Calculated properties

When the orthorhombic TiSi(210)/orthorhombic BeSiN₂(010) interface is calculated with r²SCAN+rVV10 (remark: this method failed a lab check: work of separation), the work of separation per unit area is 1.98 J m-2.
We ran r²SCAN+rVV10 on P-62m CaAgP(10-10) on R-3m Bi2Se3(0001) and found that its work of separation per unit area is 0.75 J m-2, its shortest film–substrate distance is 3.10 Å and its dipole-induced potential shift at the interface is -1.15 eV.
We ran r²SCAN+rVV10 on the monoclinic Pt₆Si₅(001)/TiAl3-type NbGa₃(101) interface and found that its work of separation per unit area is 3.05 J m-2, its shortest film–substrate distance is 2.39 Å and its junction contact potential is 0.613 eV.
We ran r²SCAN+rVV10 on the tetragonal Ba₂TiSi₂O₈(100)/TiO₂(112) [I4₁/amd] interface and found that its work of separation per unit area is 0.742 J m-2, its shortest film–substrate distance is 1.94 Å and its dipole-induced potential shift at the interface is -2.45 eV.
When the rhombohedral NiS(112̄0)/cubic ZnTe(110) interface is calculated with r²SCAN+rVV10 (remark: this method failed a lab check: work of separation), the work of separation per unit area is 0.38 J m-2.
When Pt(001) bonded to ZrO₂(110) (polar orthorhombic hafnia type) is calculated with r²SCAN+rVV10 (remark: this method failed a lab check: a work of adhesion's change between two substrates), the interface separation energy is 1.68 J m-2, the interfacial work of adhesion (bounded above by 2γ of the metal) is 1.68 J m-2 and the equilibrium contact angle is 109 °.
When the orthorhombic V₃B₄(001)/cubic CoSi₂(110) interface is calculated with r²SCAN+rVV10, the work of separation per unit area is 4.48 J m-2, the shortest film–substrate distance is 2.35 Å and the junction contact potential is -0.886 eV.
When Pm-3m BaZrO3(100) on Fd-3m Co3O4(100) is calculated with r²SCAN+rVV10, the work of separation per unit area is 2.26 J m-2, the shortest film–substrate distance is 1.80 Å and the dipole-induced potential shift at the interface is -0.228 eV.
We ran r²SCAN+rVV10 on the tetragonal NiSi₃P₄(102)/rhombohedral ZnPdF₆(011̄2) interface and found that its work of separation per unit area is 2.79 J m-2, its shortest film–substrate distance is 1.61 Å and its dipole-induced potential shift at the interface is -2.40 eV.
We ran r²SCAN+rVV10 on Ag(111) bonded to Zr-terminated 211 MAX-structured Zr₂SnC(0001) and found that its interface separation energy is 2.94 J m-2, its interfacial work of adhesion (bounded above by 2γ of the metal) is 2.48 J m-2, its equilibrium contact angle is 0 ° and its interfacial separation is 2.53 Å.
We ran r²SCAN+rVV10 on P63/mmc WS2(0001) on P-4m2 InGaAs2(112) [zincblende (110)] and found that its work of separation per unit area is 0.243 J m-2, its shortest film–substrate distance is 3.26 Å and its dipole-induced potential shift at the interface is 0.0331 eV.
We ran r²SCAN+rVV10 on Mo(110) on TaN-ended Ta2N(−12−11) (ε-Fe2N structure) and found that its interface separation energy is 4.60 J m-2, its interfacial work of adhesion (bounded above by 2γ of the metal) is 4.60 J m-2, its equilibrium contact angle is 68.7 ° and its interfacial separation is 2.28 Å.